We ran r2SCAN+rVV10 on Immm LiC (101) grown on P63/mmc MoTe2 (0001) and found that its ideal work of separation is 0.290 J/m2, its shortest nearest-neighbour distance across the interface is 2.98 angstrom and its interfacial dipole energy is -0.00766 eV. We ran r2SCAN on Li2MnRhO6 in C2 and found that its heat of formation is -1.48 eV per atom.